Formula, Space group, Theory, Result
VOBr2, Immm, rVV10, volume of the unit cell 169.6 Å³; number of formula units Z 2
Ba2TlSbO6, "P4/mmm, tetragonal", r²SCAN-L, unit cell volume 153.4 Å³; number of formula units Z 1
β-brass (CuZn), -, GGA-PBEsol, conventional cell volume (2 atoms) 24.55 Å³; volume per atom 12.27 Å³
Ga6As4PSb, "P1, triclinic", HSE, conventional cell volume 283.6 Å³; number of atoms in the cell 12
SiP4Se2, "P-1, triclinic", r²SCAN+rVV10, unit-cell volume (Z = 4) 687.7 Å³
CaPd, "Cmcm, orthorhombic", r²SCAN, conventional cell volume 185.5 Å³; number of formula units Z 4; volume per atom 23.19 Å³
LiMgCo3Sn3, "P-3m1, trigonal", r²SCAN, cell volume V (16 atoms) 280.3 Å³
Mn2TiSnO6, R3, GGA-PBE, volume of the unit cell (hexagonal axes) 343.6 Å³; number of formula units Z 3; volume per atom 11.45 Å³
Mn2F7, "C2, monoclinic", r²SCAN+rVV10, volume of the unit cell 420.5 Å³; number of atoms in the cell 36
Sr2SnS3F2, "Pnma, orthorhombic", B3LYP, unit-cell volume (32 atoms) 708.2 Å³; volume per atom 22.13 Å³
Cd2SeTe, R-3m, GGA-PBEsol, "volume of the unit cell (hexagonal axes, 12 atoms) 296.2 Å³; volume per atom 24.68 Å³"
Ba2CaB2Se6, "C2/m, monoclinic", HISS, cell volume V (Z = 2) 606.1 Å³; volume per atom 27.55 Å³